Computed values

r2SCAN+rVV10 gives CuGaHg2Se4 (No. 121) a unit cell volume of 400.6 Å³ and a number of atoms in the cell of 16.
PBEsol predicts that Cl5CsLi3Na (No. 6) has a unit cell volume of 237.4 Å³ and a number of atoms in the cell of 10.
PET-MAD-S 1.6 (machine-learned potential) gives BaFGe (No. 166) a unit cell volume (hexagonal axes, Z = 6) of 428.5 Å³.
PBEsol gives BaMg2Si2 (No. 139) a unit cell volume (10 atoms) of 232.2 Å³.
PBEsol gives Co3Ge2 (No. 123) a unit cell volume of 116.2 Å³, a number of formula units Z of 2 and a volume per atom of 11.62 Å³.
PBE gives defect chalcopyrite ZnGa2S4 (I-4) a unit cell volume (Z = 2) of 305.5 Å³.
PET-OMat-S (machine-learned potential) gives FePd (No. 166) a unit cell volume (hexagonal axes) of 83.30 Å³ and a number of atoms in the cell of 6.
HSE06 predicts that HfMgSc (No. 107) has a unit cell volume (Z = 2) of 139.3 Å³ and a volume per atom of 23.21 Å³.